DFT results

Q: What does r2SCAN give for CaAgGa₆ intermetallic in P4/mmm?
A: The volume of the conventional unit cell (8 atoms) is 157.4 Å³.

Task: estimate the r2SCAN result for Hf3Pd4Zn4 in Immm.
Answer: volume of the conventional unit cell (22 atoms) 355.3 Å³

Task: estimate the PBEsol result for Ba1 I1 N1 Sr1 in P6₃mc.
Answer: volume of the conventional unit cell (Z = 2) 225.9 Å³ and volume per atom 28.24 Å³

Q: What does PBEsol give for TiW₆ intermetallic in R3̄m?
A: The volume of the conventional unit cell (hexagonal axes) is 327.3 Å³ and the number of formula units Z is 3.

Task: estimate the PBEsol result for the magnesium zinc oxide Mg₃Zn₂O₅ in I4/mmm.
Answer: volume of the conventional unit cell (20 atoms) 190.3 Å³ and volume per atom 9.513 Å³

Q: What does LDA give for InBi₂ intermetallic in P3̄m1?
A: The volume of the conventional unit cell (Z = 1) is 90.66 Å³.

Task: estimate the r2SCAN result for Ni3In4Sn in P4mm.
Answer: volume of the conventional unit cell (Z = 1) 145.3 Å³ and volume per atom 18.16 Å³

Task: estimate the r2SCAN result for Ta2NbRh in Ama2.
Answer: volume of the conventional unit cell 271.8 Å³ and number of atoms in the cell 16

Q: What does PET-OMat-S (machine-learned potential) give for MoNi₃ intermetallic in P6₃/mmc?
A: The volume of the conventional unit cell (Z = 2) is 94.65 Å³ and the volume per atom is 11.83 Å³.

Q: What does r2SCAN+rVV10 give for the cesium sodium silver iodide CsNaAg₂I₄ in I222?
A: The volume of the conventional unit cell is 639.2 Å³, the number of atoms in the cell is 16 and the volume per atom is 39.95 Å³.

Task: estimate the r2SCAN+D3(BJ) result for the bismuth thallium selenide BiTlSe₃ in R3m.
Answer: volume of the conventional unit cell (hexagonal axes) 417.0 Å³ and number of atoms in the cell 15

Q: What does SevenNet-l3i5 (machine-learned potential) give for Zr₂Au₃In₂ intermetallic in R3̄m (remark: doubtful: it relaxed to a cell whose proportions differ from the given one's by over 8%)?
A: The volume of the conventional unit cell (hexagonal axes) is 466.9 Å³ and the number of atoms in the cell is 21.

Q: What does r2SCAN give for Ge2 O8 Sr2 Ti1 in P4bm?
A: The volume of the conventional unit cell is 385.6 Å³ and the number of atoms in the cell is 26.

Q: What does PBEsol give for half-Heusler ZrCoSb in F-43m?
A: The volume of the conventional unit cell is 218.6 Å³, the number of atoms in the cell is 12 and the volume per atom is 18.21 Å³.

Q: What does AM05 give for ferroelectric lithium niobate?
A: The volume of the conventional unit cell (hexagonal axes) is 324.6 Å³ and the number of atoms in the cell is 30.

Task: estimate the PBE result for Nb2BiH2Te in R3m.
Answer: volume of the conventional unit cell (hexagonal axes, 18 atoms) 341.8 Å³ and volume per atom 18.99 Å³

Task: estimate the r2SCAN+rVV10 result for TaGe2 in I4/mmm.
Answer: volume of the conventional unit cell (6 atoms) 95.68 Å³

Task: estimate the r2SCAN result for Cs₂S₂O₆ (cesium dithionate) in P6₃mc.
Answer: volume of the conventional unit cell 406.8 Å³ and number of formula units Z 2

Task: estimate the HSE06 result for InAl7Ge8O28 in P1.
Answer: volume of the conventional unit cell 519.2 Å³ and number of formula units Z 1

Task: estimate the PBEsol result for Al2NP in Pmc21.
Answer: volume of the conventional unit cell 117.8 Å³, number of formula units Z 2 and volume per atom 14.72 Å³

Task: estimate the PBE+D3(BJ) result for GeS2 in P42/nmc.
Answer: volume of the conventional unit cell (6 atoms) 131.2 Å³

Q: What does PBE+U give for Na7Co3V2O12 in C2?
A: The volume of the conventional unit cell is 528.0 Å³ and the number of atoms in the cell is 48.

Task: estimate the HSE06 result for H2 Mg2 Se1 in P3̄m1.
Answer: volume of the conventional unit cell 70.20 Å³, number of formula units Z 1 and volume per atom 14.04 Å³

Task: estimate the RPBE result for Cs₂Te (cesium telluride) in P6₃/mmc.
Answer: volume of the conventional unit cell 331.9 Å³ and number of formula units Z 2